First-principles data

We ran r2SCAN-L on tetragonal Zr₃Mn₂Pd (P4/mmm) and found that its energy of formation is -0.3 eV/atom.